Computed values

Er₂SrO₄ (Pnma, no. 62)
functional: HSE06 hybrid DFT
unit-cell volume (28 atoms): 397.9 Å³
volume per atom: 14.21 Å³

Zn₇MgO₈ (Fm3̄m, no. 225)
functional: PET-MAD-S 1.6 (machine-learned potential)
unit-cell volume (64 atoms): 618.1 Å³

ScBiO3 (C2/m)
functional: MACE-MPA-0 (machine-learned potential)
unit-cell volume (20 atoms): 295.1 Å³

In₈Se (I4/mmm, no. 139)
functional: PET-OMAD-S (machine-learned potential)
unit-cell volume (18 atoms): 457.2 Å³

ReVCoO₇ (Cmc2₁, no. 36)
functional: r2SCAN+U
unit-cell volume: 740.4 Å³
number of formula units Z: 4

Ni₂B (C2/m, no. 12)
functional: HSE06 hybrid DFT
unit-cell volume (Z = 4): 104.4 Å³
volume per atom: 8.703 Å³

Ga₂InAlAs₄ (Pm, no. 6)
functional: r2SCAN meta-GGA
unit-cell volume: 193.1 Å³
number of atoms in the cell: 8
volume per atom: 24.14 Å³

MnCaF₆ (C2/m, no. 12)
functional: HSE06 hybrid DFT
unit-cell volume: 255.5 Å³
number of atoms in the cell: 16
volume per atom: 15.97 Å³